Computed values

MgAu2Zn6 in C2/m
functional: SevenNet-0 (machine-learned potential)
unit cell volume (18 atoms): 300.9 Å³
volume per atom: 16.71 Å³

PdRu3Zr2Si3 in Amm2
functional: r²SCAN
unit cell volume (18 atoms): 273.1 Å³

LaCd4K in F-43m
functional: GGA-PBEsol
unit cell volume: 623.7 Å³
number of atoms in the cell: 24
volume per atom: 25.99 Å³

Tl3OI in P63/mmc
functional: r2SCAN+rVV10
conventional cell volume (Z = 2): 285.3 Å³

Mo2W in P-1
functional: r²SCAN
unit-cell volume: 94.40 Å³
number of atoms in the cell: 6
volume per atom: 15.73 Å³

In2Ni6N in Fm-3m
functional: HISS
unit cell volume: 422.4 Å³
number of formula units Z: 4

Al3BN4 in Imm2
functional: r²SCAN
cell volume V (16 atoms): 150.4 Å³
volume per atom: 9.403 Å³

ordered NiGe0.5Si0.5 in Pmc21
functional: GGA-PBE
conventional cell volume: 104.3 Å³
number of atoms in the cell: 8
volume per atom: 13.04 Å³

FeNa2O3 in Cmc21
functional: r²SCAN
unit cell volume (24 atoms): 327.4 Å³

Hg3O2Cl2 in P-1
functional: r2SCAN+rVV10
volume of the unit cell (Z = 1): 144.9 Å³

AuSn in R-3m
functional: PET-OMat-S (machine-learned potential)
conventional cell volume (hexagonal axes, Z = 3): 142.4 Å³

Sr3ZnN2O in P4/mmm
functional: r²SCAN
unit-cell volume: 129.5 Å³
number of atoms in the cell: 7

SrHf(BO3)2 in R-3
functional: r2SCAN+U
unit cell volume (hexagonal axes, Z = 3): 364.2 Å³
volume per atom: 12.14 Å³

Mo2SrO6 in P1
functional: r²SCAN
volume of the unit cell (Z = 8): 967.0 Å³

HfNb5B4 in P4/m
functional: PET-OMat-S (machine-learned potential)
unit cell volume (Z = 1): 131.0 Å³

BaHfAg2Sb4 in P4mm
functional: LDA
conventional cell volume: 196.7 Å³
number of formula units Z: 1
volume per atom: 24.58 Å³

InCuAl2O4 in P-6m2
functional: PET-OMAD-S (machine-learned potential)
volume of the conventional unit cell: 87.21 Å³
number of atoms in the cell: 8
volume per atom: 10.90 Å³

LiCd2InSe2S2 in Pmc21
functional: r2SCAN+rVV10
volume of the unit cell (16 atoms): 406.2 Å³

Pd5CdP in P4/mmm
functional: r²SCAN
unit cell volume: 108.4 Å³
number of atoms in the cell: 7

Bi2Ba4S in C2/m
functional: GGA-PBEsol
unit cell volume (Z = 2): 548.1 Å³

AgGaSn in I4mm
functional: PET-OMat-S (machine-learned potential)
unit cell volume (Z = 2): 127.6 Å³

Zn3HgCdTe5 in R3m
functional: r²SCAN
cell volume V (hexagonal axes): 937.7 Å³
number of formula units Z: 3

MoAg2I4O14 in C2/c
functional: PBE0
unit cell volume (84 atoms): 1291 Å³

Sn2La4Ca2ON in I4/mmm
functional: r²SCAN
unit-cell volume: 505.8 Å³
number of atoms in the cell: 20